DFT results

DFT (PBE) predicts that orthorhombic NbC [Immm] has a unit-cell volume (Z = 2) of 45.04 Å³ and a volume per atom of 11.26 Å³.
MACE-MPA-0 (machine-learned potential) predicts that trigonal PdCuIn2 [P-3m1] has a volume of the conventional unit cell (Z = 1) of 80.98 Å³.
r2SCAN meta-GGA gives orthorhombic VAlB [Cmcm] a unit cell volume (12 atoms) of 130.0 Å³.
PET-OMat-S (machine-learned potential) predicts that Fe2N [Pbcn] has a conventional cell volume of 110.9 Å³ and a number of formula units Z of 4.
DFT (PBE) gives monoclinic ordered In0.5Al0.5N [Pm] a volume of the unit cell of 211.1 Å³ and a number of atoms in the cell of 16.
r2SCAN meta-GGA gives monoclinic LaSmSiO5 [C2/c] a cell volume V of 895.4 Å³ and a number of atoms in the cell of 64.
r2SCAN+rVV10 predicts that monoclinic CaHg3Cd3O6(OH)Cl [C2/m] has a cell volume V (Z = 4) of 993.3 Å³.
HSEsol predicts that monoclinic YbHgO2 [P2/c] has a unit-cell volume (16 atoms) of 265.6 Å³ and a volume per atom of 16.60 Å³.
revPBE+D3 gives α-CsCl [Pm-3m] a unit cell volume (2 atoms) of 77.50 Å³.
r2SCAN meta-GGA predicts that orthorhombic HfPtSi [Pnma] has a unit cell volume (Z = 4) of 191.5 Å³.
HSE06 hybrid DFT gives monoclinic MgRuO4F [C2/m] a cell volume V (Z = 4) of 437.0 Å³.
DFT (PBEsol) predicts that dhcp Au has a volume of the conventional unit cell of 68.02 Å³ and a number of atoms in the cell of 4.
r2SCAN+rVV10 predicts that monoclinic Na2ZrTe3 [C2/m] has a volume of the unit cell of 706.8 Å³, a number of atoms in the cell of 24 and a volume per atom of 29.45 Å³.
MS2 predicts that orthorhombic GaAlPAs [Pmm2] has a volume of the unit cell of 86.99 Å³ and a number of formula units Z of 1.
LAK predicts that tetragonal LaYCuZn [P4mm] has a volume of the conventional unit cell (Z = 1) of 100.0 Å³.
SevenNet-l3i5 (machine-learned potential) gives hexagonal FeTe [P63/mmc] a cell volume (4 atoms) of 73.88 Å³.
r2SCAN meta-GGA predicts that YTiCl6 [Fm-3m] has a cell volume (Z = 4) of 1021 Å³.
TM predicts that BaMgC2N4 [P2/m] has a cell volume V of 114.6 Å³ and a number of formula units Z of 1.
PET-MAD-S 1.6 (machine-learned potential) gives PtSb2 [P-3m1] a unit cell volume (Z = 1) of 72.69 Å³ and a volume per atom of 24.23 Å³.
r2SCAN+rVV10 predicts that tetragonal Ni3Ga2In [P4/mmm] has a unit cell volume (6 atoms) of 77.16 Å³ and a volume per atom of 12.86 Å³.
HSE12s predicts that rhombohedral La2Rh3Hg [R-3m] has a unit cell volume (hexagonal axes, Z = 3) of 362.1 Å³.
GFN1-xTB (tight binding) predicts that trigonal In6P3As2Sb [P3m1] has a unit cell volume (12 atoms) of 338.0 Å³.
MS2 gives BaPd4B [Pnma] a unit cell volume of 408.7 Å³, a number of formula units Z of 4 and a volume per atom of 17.03 Å³.
PET-OMat-S (machine-learned potential) gives tetragonal CaAgBi [P4/nmm] a unit-cell volume (6 atoms) of 165.9 Å³.
r2SCAN meta-GGA gives cubic AcIn3 [Pm-3m] a volume of the unit cell of 118.1 Å³ and a number of formula units Z of 1.
r2SCAN meta-GGA predicts that orthorhombic Co2NbAl [Cmcm] has a volume of the unit cell of 210.7 Å³, a number of formula units Z of 4 and a volume per atom of 13.17 Å³.
r2SCAN meta-GGA gives ThBiAs [P4/nmm] a unit-cell volume of 169.5 Å³ and a number of formula units Z of 2.
r2SCAN meta-GGA gives Y4N2SeS2 [C2/m] a unit cell volume of 393.8 Å³ and a number of formula units Z of 2.
PBE+D3(BJ) predicts that orthorhombic WTe2 has a unit-cell volume (Z = 4) of 297.6 Å³.
HSE06 hybrid DFT gives spinel CoFe2O4 a unit cell volume of 599.2 Å³ and a number of atoms in the cell of 56.
PET-MAD-S 1.6 (machine-learned potential) predicts that rhombohedral CuAlSSe [R3m] has a unit-cell volume (hexagonal axes, Z = 3) of 240.8 Å³ and a volume per atom of 20.07 Å³.
RPBE predicts that tetragonal URu2Si2 [I4/mmm] has a cell volume V (10 atoms) of 167.9 Å³.